Computed values

Cs2VCl6 (space group I4/mmm) by HSE -> sizes of the largest moments within atomic spheres (V) 0.95 μB
La₂AgP₂O (space group C2/m), holes by HSE06 with spin–orbit coupling -> highest power factor over relaxation time (300 K) 6.2 ×10¹⁰ W/(m K² s), highest power factor over relaxation time (600 K) 15 ×10¹⁰ W/(m K² s), highest power factor over relaxation time (900 K) 23 ×10¹⁰ W/(m K² s)
Sc₃Au₂In (space group P4/mmm) by PET-OMat-S (machine-learned potential) -> bulk modulus 85 GPa
NbVMo (space group I4mm) by r²SCAN -> field gradient Vzz (Nb) -3.02 ×10²¹ V/m², field gradient's asymmetry (Nb) 0.00, quadrupole coupling size (Nb) 23.4 MHz, highest NQR line (Nb) 3.90 MHz, field gradient Vzz (V) 0.46 ×10²¹ V/m², field gradient's asymmetry (V) 0.00
Ag₃SnP₇ (space group P2₁/m) by HSE -> theoretical band gap 1.09 eV
MgRh₂IrO₆ (space group R3) by r²SCAN -> elastic constant (C15) -13.3 GPa
Hf₃Ni₂Rh₂As₄ (space group Pm) by r²SCAN -> resistivity times mean free path along worst axis 66.7 ×10⁻¹⁶ Ω m²
TaVWMo₃ (space group P2₁/m) by r²SCAN -> unscreened plasma energy of free electrons 6.54 eV, least unscreened plasma energy over polarisations 6.24 eV, lowest plasmon 15.47 eV, plasmonic quality −ε1/ε2 at 633 nm 0.06, sunlight absorbed by an opaque piece 34 %, daylight through a 10 nm film 16 %
nickel titanate (space group Pnma) by evGW0@r²SCAN -> theoretical band gap 3.08 eV
Ti₁₂ZnSn₃ (space group Pmmm) by r²SCAN -> states at the Fermi level 0.80 per eV per atom
La6ReO12 (space group R-3) by r²SCAN -> electron density of states mass 9.5 m_e, effective density of conduction states at 300 K 7.3e+20 per cm³, distance to the next conduction band of its spin 0.00 eV, distance to the conduction bottom of the other spin 0.31 eV, hole mass 10 m_e, hole density of states mass 4.6 m_e
Y₃VO₆ (space group Ia-3) by r²SCAN+U+rVV10 -> theoretical band gap 1.52 eV
Ra₃HgGe₂O₈ (space group P-3m1) by r²SCAN -> energy above hull 46 meV/atom, cohesive energy 4.72 eV/atom, density 8.03 g/cm³, formation energy with spin-orbit coupling -2.189 eV/atom
Mg₅PdCu₄(110) surface (space group P4/mmm), 8.8 Å thick by SOGGA -> density of states within about 0.2 eV of the Fermi level 0.395 states/eV per atom
bilayer with gallium(II) sulfide on top of Sb₂Te₂Se by r²SCAN+rVV10 -> binding energy 13.39 meV/Å², spacing 3.60 Å, interface dipole -0.011 eV
Rb₃Mo₂Cl₉ (space group P6₃/mmc) by r²SCAN+U+rVV10 -> nearest neighbours (Mo–Cl) 2.40 Å, nearest neighbours (Rb–Cl) 3.43 Å
Sc₆Au₅Zn (space group Cmmm) by r²SCAN -> resistivity times mean free path along worst axis 19.3 ×10⁻¹⁶ Ω m²
Mg2Cd3TeS4 (space group I-4m2) by r²SCAN+rVV10 and r²SCAN -> strongest Raman line 106 cm-1, strongest Raman line percent of area 41, strongest Raman line efficiency 260 ×10⁻⁹ per cm per sr, total Raman efficiency 630 ×10⁻⁹ per cm per sr, mean electronic permittivity 5.18
NaClO₄·H₂O (space group C2/c) by r²SCAN -> elastic constant (C46) 1.1 GPa
Pd₂MnSn (space group Fm-3m) by r²SCAN -> vibrational free energy (50 K) 22 meV/atom, vibrational free energy (100 K) 16 meV/atom, vibrational free energy (200 K) -10 meV/atom, vibrational free energy (298 K) -48 meV/atom, vibrational free energy (600 K) -206 meV/atom, vibrational free energy (1000 K) -476 meV/atom
Y3Rh2Ag (space group P4/mmm), -1.5% biaxial strain in the (001) plane by HSE -> theoretical band gap 0.00 eV
lithiowodginite (LiTa₃O₈), interstitial O (Oᵢ) by r²SCAN with HSE06 band edges -> transition level above valence band (0/-2) 2.38 eV, transition level below conduction band (0/-2) 2.56 eV
MnAl2TiO6 (space group R3) by r²SCAN+U -> Neel temperature 12 K, mean field temperature 20 K, Curie Weiss temperature -31 K, magnon bandwidth 2.6 meV, fastest magnon speed 1.8 km/s, slowest magnon speed 0.43 km/s
CuAuSn (space group I4/mmm), (001) in-plane biaxial strain of +1.5% by GGA-PBEsol (remark: doubtful) -> energy relative to the unstrained cell 2.410 meV/atom